Calculated properties

Within PET-MAD, harmonic, at constant volume, on a structure that the potential relaxed and DFT didn't, PdSc2O4 (space group Cmce, No. 64) is found to have a harmonic heat capacity at 298 K by a learned potential of 132.3 J/(mol K).
Within PET-MAD, harmonic, at constant volume, on a structure that the potential relaxed and DFT didn't, SrRu2Si (space group Cmcm) is found to have a harmonic heat capacity at 298 K by a learned potential of 92.4 J/(mol K).
Within PET-MAD, harmonic, at constant volume, on a structure that the potential relaxed and DFT didn't, Tl7Th6F31 (space group R3, No. 146) (element: F) is found to have a harmonic heat capacity at 298 K by a learned potential of 1003 J/(mol K).
Sr4CaAl9 (space group R-3m, No. 166) (element: Al) was studied in a learned potential, harmonic, at constant volume, on a structure that the potential relaxed and DFT didn't, where its harmonic heat capacity at 298 K by a learned potential equals 328 J/(mol K).
Within PET-MAD, harmonic, at constant volume, on a structure that the potential relaxed and DFT didn't, Cu4MoO5 (space group I-4, No. 82) is found to have a harmonic heat capacity at 298 K by a learned potential of 201 J/(mol K).
Within a learned potential, harmonic, at constant volume, without any electrons' part, on a structure that the potential relaxed and DFT didn't, BF3 (boron trifluoride) (space group P6_3/m, No. 176) is found to have a harmonic heat capacity at 298 K by a learned potential of 66.4 J/(mol K).
Within a learned potential, harmonic, at constant volume, on a structure that the potential relaxed and DFT didn't, Ba2Hf2(O2)F10 (space group C2/m, No. 12) is found to have a harmonic heat capacity at 298 K by a learned potential of 336 J/(mol K).
Ti2Ge2O5 (space group P-4m2, No. 115) was studied in PET-MAD, harmonic, at constant volume, on a structure that the potential relaxed and DFT didn't, where its harmonic heat capacity at 298 K by a learned potential equals 174.6 J/(mol K).